Within SevenNet-l3i5 (machine-learned potential), FeZnP2O7 (No. 1) is found to have a cell volume (Z = 1) of 129.6 Å³ and a volume per atom of 11.78 Å³.
Within r2SCAN+D4, C13H10P4O5 (No. 5) (remark: doubtful: the cell isn't fully relaxed) is found to have a volume of the conventional unit cell of 765.2 Å³ and a number of atoms in the cell of 64.